compound & space group & method & result \\
\hline
Ca3PbCl8 & R-3m, No. 166 & r2SCAN+rVV10 & electron DOS effective mass 2.8 mₑ; 300 K effective density of conduction-band states NC 1.2e+20 per cm³; gap to the next-higher conduction band 0.56 eV; hole effective mass 2.2 mₑ; valence-band density-of-states effective mass 7.0 mₑ; VB effective density of states at 300 K 4.7e+20 per cm³ \\
CsLaCuCl6 & C2, No. 5 & r2SCAN+rVV10 & electron DOS effective mass 19 mₑ; 300 K effective density of conduction-band states NC 2.1e+21 per cm³; energy separation to the next conduction band of the same spin 2.97 eV; valence-band density-of-states effective mass 17 mₑ; VB effective density of states at 300 K 1.7e+21 per cm³; separation of the two highest valence bands in the VBM spin channel 0.21 eV \\
Tl2TaBr2Cl4 & C2/m, No. 12 & r2SCAN+rVV10 & electron DOS effective mass 1.8 mₑ; 300 K effective density of conduction-band states NC 6e+19 per cm³; energy separation to the next conduction band of the same spin 0.02 eV; hole effective mass 4.4 mₑ; valence-band density-of-states effective mass 3.0 mₑ; VB effective density of states at 300 K 1.3e+20 per cm³ \\
Na2HgGeO4 & Pmn21 & r²SCAN & electron DOS effective mass 0.35 mₑ; 300 K effective density of conduction-band states NC 5.3e+18 per cm³; gap to the next-higher conduction band 1.85 eV; hole effective mass 8.9 mₑ; valence-band density-of-states effective mass 20 mₑ; VB effective density of states at 300 K 2.2e+21 per cm³ \\
Ba5Tm8Zn4O21 & I4/m, No. 87 & r²SCAN & electron DOS effective mass 3.3 mₑ; 300 K effective density of conduction-band states NC 1.5e+20 per cm³; gap to the next-higher conduction band 0.20 eV; hole effective mass 1.5 mₑ; valence-band density-of-states effective mass 2.2 mₑ; VB effective density of states at 300 K 8e+19 per cm³ \\
Cs4BeBi2 & R-3m, No. 166 & r2SCAN+rVV10 & electron DOS effective mass 0.28 mₑ; 300 K effective density of conduction-band states NC 3.8e+18 per cm³; gap to the next-higher conduction band 1.00 eV; hole effective mass 1.7 mₑ; valence-band density-of-states effective mass 3.6 mₑ; VB effective density of states at 300 K 1.7e+20 per cm³ \\
NaPdUSe3 & Cmcm, No. 63 & r²SCAN & electron DOS effective mass 3.8 mₑ; 300 K effective density of conduction-band states NC 1.9e+20 per cm³; energy separation to the next conduction band of the same spin 0.00 eV; hole effective mass 3.0 mₑ; valence-band density-of-states effective mass 10 mₑ; VB effective density of states at 300 K 8.3e+20 per cm³ \\
Ag2PbHgCl6 & R3, No. 146 & r2SCAN+rVV10 & electron DOS effective mass 3.6 mₑ; 300 K effective density of conduction-band states NC 1.7e+20 per cm³; gap to the next-higher conduction band 1.67 eV; hole effective mass 1.8 mₑ; valence-band density-of-states effective mass 7.7 mₑ; VB effective density of states at 300 K 5.4e+20 per cm³ \\